Calculated properties

Within r2SCAN, NbNi7As2 in I4/mmm, #139 is found to have an energy above the hull (EAH) of 54 meV per atom, an E_coh of 4.68 eV per atom, a DOS(E_F) of 0.46 per eV per atom, an unenhanced Sommerfeld coefficient γ of 10.9 mJ/(mol K²) and a ρ of 8.46 g/cm³.

MgRu2Ge2 in P4/mbm was studied in r2SCAN, where its energy above the hull (EAH) equals 79 meV per atom, its E_coh equals 4.66 eV per atom, its DOS(E_F) equals 0.35 per eV per atom, its unenhanced Sommerfeld coefficient γ equals 4.10 mJ/(mol K²) and its ρ equals 8.31 g/cm³.

Ir4SiP in P4/mmm, #123 was studied in r2SCAN, where its energy above the hull (EAH) equals 0.0 meV per atom, its E_coh equals 6.62 eV per atom, its DOS(E_F) equals 0.59 per eV per atom, its unenhanced Sommerfeld coefficient γ equals 8.34 mJ/(mol K²), its ρ equals 15.85 g/cm³ and its formation energy with SOC equals -0.495 eV per atom.

Within r2SCAN, Ca2Pt2InGe3 in Cm, #8 is found to have an energy above the hull (EAH) of 65 meV per atom, an E_coh of 4.43 eV per atom, a DOS(E_F) of 0.36 per eV per atom, an unenhanced Sommerfeld coefficient γ of 6.72 mJ/(mol K²), a ρ of 8.35 g/cm³ and a formation energy with SOC of -0.724 eV per atom.

Within r2SCAN, BaMgSi in P4/nmm, #129 is found to have an energy above the hull (EAH) of 0.0 meV per atom, an E_coh of 3.28 eV per atom, a DOS(E_F) of 0.08 per eV per atom, an unenhanced Sommerfeld coefficient γ of 0.60 mJ/(mol K²) and a ρ of 3.70 g/cm³. When BaMgSi (P4/nmm) is measured, the density is 3.76 g/cm³ (anti-PbFCl type, from cell volume, X-ray).

Ti6AuGa in Pm-3, #200 was studied in r2SCAN, where its energy above the hull (EAH) equals 0.0 meV per atom, its E_coh equals 4.66 eV per atom, its DOS(E_F) equals 1.00 per eV per atom, its unenhanced Sommerfeld coefficient γ equals 18.88 mJ/(mol K²), its ρ equals 7.04 g/cm³ and its formation energy with SOC equals -0.386 eV per atom.

Within r2SCAN, Mg7Sb in Fm-3m, #225 is found to have an energy above the hull (EAH) of 81 meV per atom, an E_coh of 1.90 eV per atom, a DOS(E_F) of 0.37 per eV per atom, an unenhanced Sommerfeld coefficient γ of 6.88 mJ/(mol K²), a ρ of 2.68 g/cm³ and a formation energy with SOC of -0.080 eV per atom.

Sr3In8Ga3 in Immm was studied in r2SCAN, where its energy above the hull (EAH) equals 67 meV per atom, its E_coh equals 2.75 eV per atom, its DOS(E_F) equals 0.38 per eV per atom, its unenhanced Sommerfeld coefficient γ equals 12.6 mJ/(mol K²) and its ρ equals 6.20 g/cm³.

Within r2SCAN, YNi4B2 in P42/mnm, #136 is found to have an energy above the hull (EAH) of 83 meV per atom, an E_coh of 5.42 eV per atom, a DOS(E_F) of 0.47 per eV per atom, an unenhanced Sommerfeld coefficient γ of 7.70 mJ/(mol K²) and a ρ of 7.49 g/cm³.

YSc5S6 in C2/m was studied in r2SCAN, where its energy above the hull (EAH) equals 25 meV per atom, its E_coh equals 5.62 eV per atom, its DOS(E_F) equals 0.49 per eV per atom, its unenhanced Sommerfeld coefficient γ equals 13.9 mJ/(mol K²) and its ρ equals 3.83 g/cm³.

Within r2SCAN, La3RhAl3Si2 in P-62m, #189 is found to have an energy above the hull (EAH) of 51 meV per atom, an E_coh of 4.92 eV per atom, a DOS(E_F) of 0.33 per eV per atom, an unenhanced Sommerfeld coefficient γ of 6.93 mJ/(mol K²) and a ρ of 5.48 g/cm³.

La8Pt5Au in I-4, #82 was studied in r2SCAN, where its energy above the hull (EAH) equals 20 meV per atom, its E_coh equals 5.57 eV per atom, its DOS(E_F) equals 1.00 per eV per atom, its unenhanced Sommerfeld coefficient γ equals 32.9 mJ/(mol K²), its ρ equals 9.77 g/cm³ and its formation energy with SOC equals -1.034 eV per atom.

SrCuVTe3 in P21/m was studied in r²SCAN+rVV10, where its energy above the hull (EAH) equals 69 meV per atom, its E_coh equals 3.97 eV per atom, its DOS(E_F) equals 0.47 per eV per atom, its unenhanced Sommerfeld coefficient γ equals 6.66 mJ/(mol K²), its ρ equals 6.06 g/cm³ and its formation energy with SOC equals -0.879 eV per atom.

Within r2SCAN, TaIrSi in P21/m, #11 is found to have an energy above the hull (EAH) of 47 meV per atom, an E_coh of 7.42 eV per atom, a DOS(E_F) of 0.32 per eV per atom, an unenhanced Sommerfeld coefficient γ of 2.22 mJ/(mol K²), a ρ of 15.08 g/cm³ and a formation energy with SOC of -0.825 eV per atom.

Within r2SCAN, Nb7Au in P4/mmm, #123 is found to have an energy above the hull (EAH) of 0.0 meV per atom, an E_coh of 6.14 eV per atom, a DOS(E_F) of 0.84 per eV per atom, an unenhanced Sommerfeld coefficient γ of 15.92 mJ/(mol K²), a ρ of 9.82 g/cm³ and a formation energy with SOC of -0.092 eV per atom.

TiRuO4 in Cmmm was studied in r2SCAN, where its energy above the hull (EAH) equals 62 meV per atom, its E_coh equals 5.92 eV per atom, its DOS(E_F) equals 0.10 per eV per atom, its unenhanced Sommerfeld coefficient γ equals 1.44 mJ/(mol K²) and its ρ equals 5.59 g/cm³.

Zr2Bi in Cmcm, #63 was studied in r2SCAN, where its energy above the hull (EAH) equals 53 meV per atom, its E_coh equals 4.92 eV per atom, its DOS(E_F) equals 0.71 per eV per atom, its unenhanced Sommerfeld coefficient γ equals 5.01 mJ/(mol K²), its ρ equals 9.28 g/cm³ and its formation energy with SOC equals -0.328 eV per atom.

Within r2SCAN, Sc5Ge3C in P63/mcm, #193 is found to have an energy above the hull (EAH) of 4 meV per atom, an E_coh of 5.26 eV per atom, a DOS(E_F) of 0.62 per eV per atom, an unenhanced Sommerfeld coefficient γ of 13.14 mJ/(mol K²) and a ρ of 4.63 g/cm³.

Within r2SCAN, TiHg2Cd in P4/mmm, #123 is found to have an energy above the hull (EAH) of 60 meV per atom, an E_coh of 1.67 eV per atom, a DOS(E_F) of 0.53 per eV per atom, an unenhanced Sommerfeld coefficient γ of 5.04 mJ/(mol K²), a ρ of 11.59 g/cm³ and a formation energy with SOC of -0.052 eV per atom.

Ba19In9N9 in C2/m, #12 was studied in r²SCAN+rVV10, where its energy above the hull (EAH) equals 8 meV per atom, its E_coh equals 3.62 eV per atom, its DOS(E_F) equals 0.31 per eV per atom, its unenhanced Sommerfeld coefficient γ equals 27.0 mJ/(mol K²) and its ρ equals 5.53 g/cm³.

V2CoIr in P4/mmm, #123 was studied in r2SCAN, where its energy above the hull (EAH) equals 119 meV per atom, its E_coh equals 5.61 eV per atom, its DOS(E_F) equals 1.01 per eV per atom, its unenhanced Sommerfeld coefficient γ equals 9.56 mJ/(mol K²), its ρ equals 11.55 g/cm³ and its formation energy with SOC equals -0.317 eV per atom.

Ni2FeTe6 in C2/m was studied in r²SCAN+rVV10, where its energy above the hull (EAH) equals 31 meV per atom, its E_coh equals 3.47 eV per atom, its DOS(E_F) equals 0.43 per eV per atom, its unenhanced Sommerfeld coefficient γ equals 9.09 mJ/(mol K²), its ρ equals 7.52 g/cm³ and its formation energy with SOC equals -0.167 eV per atom.

MnFe3P4 in Pm, #6 was studied in r2SCAN, where its energy above the hull (EAH) equals 23 meV per atom, its E_coh equals 4.30 eV per atom, its DOS(E_F) equals 0.42 per eV per atom, its unenhanced Sommerfeld coefficient γ equals 7.92 mJ/(mol K²) and its ρ equals 6.23 g/cm³.

Sc6RhIn5 in Cmmm, #65 was studied in r2SCAN, where its energy above the hull (EAH) equals 71 meV per atom, its E_coh equals 4.04 eV per atom, its DOS(E_F) equals 0.53 per eV per atom, its unenhanced Sommerfeld coefficient γ equals 14.9 mJ/(mol K²) and its ρ equals 6.15 g/cm³.

Ca2Pd4GaAs3 in P-4m2, #115 was studied in r2SCAN, where its energy above the hull (EAH) equals 69 meV per atom, its E_coh equals 4.00 eV per atom, its DOS(E_F) equals 0.51 per eV per atom, its unenhanced Sommerfeld coefficient γ equals 12.0 mJ/(mol K²) and its ρ equals 7.06 g/cm³.

ScTiSe3 in C2/m, #12 was studied in r2SCAN, where its energy above the hull (EAH) equals 76 meV per atom, its E_coh equals 4.85 eV per atom, its DOS(E_F) equals 0.17 per eV per atom, its unenhanced Sommerfeld coefficient γ equals 1.95 mJ/(mol K²) and its ρ equals 4.82 g/cm³.

Within r²SCAN+rVV10, CuAuTe in C2/m, #12 is found to have an energy above the hull (EAH) of 95 meV per atom, an E_coh of 3.46 eV per atom, a DOS(E_F) of 0.18 per eV per atom, an unenhanced Sommerfeld coefficient γ of 1.26 mJ/(mol K²), a ρ of 10.03 g/cm³ and a formation energy with SOC of 0.023 eV per atom.

Within r2SCAN, AgMnOTe in P4/nmm is found to have an energy above the hull (EAH) of 81 meV per atom, an E_coh of 3.75 eV per atom, a DOS(E_F) of 0.22 per eV per atom, an unenhanced Sommerfeld coefficient γ of 2.12 mJ/(mol K²), a ρ of 6.40 g/cm³ and a formation energy with SOC of -0.941 eV per atom.

BaScF6 in R-3m, #166 was studied in r2SCAN, where its energy above the hull (EAH) equals 129 meV per atom, its E_coh equals 5.03 eV per atom, its DOS(E_F) equals 0.58 per eV per atom, its unenhanced Sommerfeld coefficient γ equals 11.04 mJ/(mol K²) and its ρ equals 4.08 g/cm³.

Within r2SCAN, Ti6ZnGa in P4/mmm, #123 is found to have an energy above the hull (EAH) of 10 meV per atom, an E_coh of 4.28 eV per atom, a DOS(E_F) of 0.84 per eV per atom, an unenhanced Sommerfeld coefficient γ of 15.84 mJ/(mol K²) and a ρ of 5.42 g/cm³.

Within r2SCAN, LaRhIr2B in P4/mmm, #123 is found to have an energy above the hull (EAH) of 101 meV per atom, an E_coh of 6.57 eV per atom, a DOS(E_F) of 0.68 per eV per atom, an unenhanced Sommerfeld coefficient γ of 8.05 mJ/(mol K²), a ρ of 13.49 g/cm³ and a formation energy with SOC of -0.586 eV per atom.

Within r2SCAN, Mg14TiZn in P-6m2, #187 is found to have an energy above the hull (EAH) of 70 meV per atom, an E_coh of 1.84 eV per atom, a DOS(E_F) of 0.44 per eV per atom, an unenhanced Sommerfeld coefficient γ of 16.6 mJ/(mol K²) and a ρ of 2.19 g/cm³.